When FeSn with 4/12 of the Fe sublattice occupied by Ni and 4/12 of the Sn sublattice by Zn is calculated with DFT-r2SCAN (remark: it fails the test of stability), the volume change on forming from the elements is -2.53 %, the heat of formation is -0.0088 eV/atom and the energy above competing phases is 0.1021 eV/atom.
When AuZn₃ with 2/8 of the Au sublattice occupied by Ni and 7/24 of the Zn sublattice by Sn is calculated with DFT-r2SCAN (remark: it fails the test of stability), the volume change on forming from the elements is -0.714 %, the heat of formation is -0.0956 eV/atom and the energy above competing phases is 0.080 eV/atom.
When the Cu₁₁Sb₃ crystal is calculated with DFT-r2SCAN, the volume change on forming from the elements is -11.3 %, the heat of formation is 114.8 kJ/mol, the energy above competing phases is 115 kJ/mol, the Young's modulus is 103 GPa, the bulk modulus is 119 GPa and the shear modulus is 38 GPa.
When Au5Sn with Pd on 4 of 20 Au sites and In on 2 of 4 Sn sites is calculated with DFT-r2SCAN, the volume change on forming from the elements is -5.25 %, the heat of formation is -0.166 eV/atom and the energy above competing phases is 0.028 eV/atom.